DFT results

## ZnGa₂SnO₆ (space group R3), +3% [11-20] uniaxial strain
DFT (LDA) results
electron band mass: 0.20 m_e